Simulation summary

- monoclinic Pd2Se3 (C2/m, no. 12): r2SCAN meta-GGA ρ × λ (worst axis) 36.8 ×10⁻¹⁶ Ω m²
- Zr8C3Sb2N3 (P-3m1): r2SCAN meta-GGA ρ × λ (worst axis) 38.5 ×10⁻¹⁶ Ω m²